First-principles data

Crystal	Space group	System	observed	Theory	Result
Ir2 Ni1	No. 63	element: Ni	-	a learned potential, harmonic, at constant volume, on a structure that the potential relaxed and DFT didn't	harmonic heat capacity at 298 K by a learned potential 70.5 J/(mol K)
CoSeS	P213	double counting: fixed, kelvin: 600	-	PBEsol+DMFT at 600 K with a fixed double counting	magnetic-ion character at the poorer band edge in DMFT, set to 0 if gapless or if a wide band determines the gap 0.0 %; electronic heat capacity coefficient by DMFT 19.5 mJ/(mol K²)
Dy1 Mg1 Pb1	No. 139	-	-	PET-OMat, quasi-harmonic to first order, at constant pressure (on a structure that the potential relaxed and DFT didn't)	heat capacity at constant pressure at 300 K by a learned potential 73.8 J/(mol K)
Nb1 Ru1 Sb1	No. 216	-	-	r2SCAN+rVV10, harmonic	r2SCAN vibrational entropy at 298 K 90.6 J/(mol K); lowest r2SCAN phonon frequency at zone-boundary points q = G/2 (negative if imaginary) 109 cm^-1; highest optical phonon frequency at the Gamma point calculated with r2SCAN without LO/TO splitting 233 cm^-1; average phonon frequency ⟨ω⟩ calculated with r2SCAN 185 cm^-1; zero-point energy (ZPE) calculated with r2SCAN 34.3 meV atom⁻¹; r2SCAN first phonon gap ω_top/ω_bottom (no gap = 1) 1
B3 Ca4 Li1 O9	No. 9	-	-	a learned potential, harmonic, at constant volume, on a structure that the potential relaxed and DFT didn't	harmonic heat capacity at 298 K by a learned potential 284 J/(mol K)
Mo1 Ta1 W2	No. 47	-	-	PBEsol	lowest Γ-point phonon frequency excluding acoustic modes (imaginary reported as negative) 144.4 cm^-1; direction-averaged CLTE at room temperature 4.630 ppm/K; Gruneisen gamma at room temperature 1.610; CP(T = 300 K) 95.92 J/(mol K); S(298.15 K) 127.56 J/(mol K)
Bi1 Li1 Sb2	No. 123	-	-	PBEsol, harmonic, at constant volume	vibrational heat capacity at 298 K from PBEsol harmonic phonon calculations 96.0 J/(mol K)
As1 Hg1 Rb1	No. 194	-	-	PBEsol, quasi-harmonic to first order, at constant pressure	heat capacity at constant pressure at 300 K by PBEsol 75.6 J/(mol K)
Mo1 P2	No. 187	-	-	PBEsol, quasi-harmonic to first order, at constant pressure, with the electrons' part, if any	heat capacity at constant pressure at 300 K by PBEsol 61.8 J/(mol K)
RuIr	P-6m2	-	-	PET-OMAD-S (machine-learned potential)	lowest Γ-point phonon frequency excluding acoustic modes (imaginary reported as negative) 180.9 cm^-1; direction-averaged CLTE at room temperature 6.638 ppm/K; linear thermal expansivity normal to the c-axis at room temperature 5.565 ppm/K; c-axis coefficient of thermal expansion (CTE) at room temperature 8.785 ppm/K; Gruneisen gamma at room temperature 2.469; CP(T = 300 K) 47.44 J/(mol K)
Si	No. 10	-	Si (diamond, Fd-3m): standard entropy = 18.8 J/(mol K) (298 K), heat capacity = 19.8 J/(mol K) (298 K)	PBEsol, harmonic	top-to-bottom frequency ratio of the lowest-lying gap in the PBEsol phonon spectrum (1 when there is no gap) 1; ZPE (PBEsol) 59.0 meV atom⁻¹; PBEsol vibrational entropy S_vib at 298 K 20.6 J/(mol K); vibrational heat capacity at 298 K from PBEsol harmonic phonon calculations 20.1 J/(mol K)
cubic perovskite RbMgF3	-	-	-	PBEsol	direction-averaged CLTE at room temperature 19.15 ppm/K; Gruneisen gamma at room temperature 1.550; CP(T = 300 K) 112.40 J/(mol K); S(298.15 K) 126.70 J/(mol K)
matlockite-type SrFI	-	-	-	PBEsol	lowest Γ-point phonon frequency excluding acoustic modes (imaginary reported as negative) 57.49 cm^-1; direction-averaged CLTE at room temperature 22.20 ppm/K; Gruneisen gamma at room temperature 0.580; CP(T = 300 K) 71.94 J/(mol K); S(298.15 K) 116.97 J/(mol K)
beta-SiC	-	-	linear thermal expansion coefficient = 4 10⁻⁶/K (beta, ceramic, 298 to 773 K, sintered with B and C, near full density), heat capacity = 26.9 J/(mol K) (cubic, 298 K), standard entropy = 16.61 J/(mol K) (β, cubic, 298 K); SiC (phase not stated): Grüneisen parameter = 0.76 (high-temperature value, thermal expansion)	PBEsol	direction-averaged CLTE at room temperature 2.320 ppm/K; Gruneisen gamma at room temperature 0.705; CP(T = 300 K) 27.30 J/(mol K); S(298.15 K) 17.152 J/(mol K)
CuAu-ordered GaAs0.5Sb0.5	-	-	-	PET-OMAD-S (machine-learned potential)	S(298.15 K) 72.48 J/(mol K)
cubic V3Si	-	-	linear thermal expansion coefficient = 8 10⁻⁶/K (293 to 893 K), heat capacity = 91.4 J/(mol K) (298.15 K), standard entropy = 97.9 J/(mol K) (cubic, 298 K)	PBEsol	lowest Γ-point phonon frequency excluding acoustic modes (imaginary reported as negative) 91.86 cm^-1; direction-averaged CLTE at room temperature 7.202 ppm/K; Gruneisen gamma at room temperature 1.485; CP(T = 300 K) 92.96 J/(mol K); S(298.15 K) 97.16 J/(mol K)
Li1 Na2 Sn1	No. 216	-	-	r2SCAN, harmonic	r2SCAN first phonon gap ω_top/ω_bottom (no gap = 1) 1.24; zero-point energy (ZPE) calculated with r2SCAN 26.6 meV atom⁻¹; r2SCAN vibrational entropy at 298 K 154.4 J/(mol K)
Ni1 Pb3 Zr5	No. 193	-	-	a learned potential, quasi-harmonic to first order, at constant pressure, on a structure that the potential relaxed and DFT didn't	heat capacity at constant pressure at 300 K by a learned potential 220.5 J/(mol K)
Sc2 Sn1	No. 62	-	-	a learned potential, harmonic, at constant volume, on a structure that the potential relaxed and DFT didn't	harmonic heat capacity at 298 K by a learned potential 70.8 J/(mol K)
Li1 S8 Sb5	No. 2	-	-	a learned potential, harmonic, on a structure that the potential relaxed and DFT didn't	upper-to-lower edge frequency ratio of the lowest phonon band gap (machine-learning potential, 1 if no gap) 1.05; ZPE (MLIP) 33.6 meV atom⁻¹; vibrational entropy at 298 K by a learned potential 486 J/(mol K)
Ag1 Co2 Ta1	No. 123	-	-	PBEsol	lowest Γ-point phonon frequency excluding acoustic modes (imaginary reported as negative) 102.9 cm^-1; direction-averaged CLTE at room temperature 9.504 ppm/K; Gruneisen gamma at room temperature 2.205; CP(T = 300 K) 96.24 J/(mol K); S(298.15 K) 129.04 J/(mol K)
WMoO6	Pc	temperature: 300	-	self-consistent phonons (a learned potential corrected by r2SCAN+rVV10, on DFT's structure as the potential relaxed it when warm)	SCPH phonon free energy at room temperature using a machine-learned potential corrected to r2SCAN 50.7 meV atom⁻¹; SCPH vibrational entropy S_vib at room temperature (r2SCAN-corrected potential) 145.6 J/(mol K); onset temperature of phonon stability (SCPH, ML potential corrected to r²SCAN) 0.0 K
Al2 As3 In1	No. 156	-	-	PBEsol	S(298.15 K) 189.96 J/(mol K)
antifluorite K2S	-	-	heat capacity = 74.7 J/(mol K) (298 K)	PBEsol	direction-averaged CLTE at room temperature 25.48 ppm/K; Gruneisen gamma at room temperature 1.292; CP(T = 300 K) 74.43 J/(mol K); S(298.15 K) 117.36 J/(mol K)